DFT results

Within PBE+D3, ordered Cd0.8Zn0.2Se (Imm2, orthorhombic) is found to have a volume of the conventional unit cell of 550.9 Å³ and a number of atoms in the cell of 20.
Within EAM (force field), AgCu3Pt2 (P3m1, trigonal) is found to have a volume of the conventional unit cell of 80.71 Å³, a number of atoms in the cell of 6 and a volume per atom of 13.45 Å³.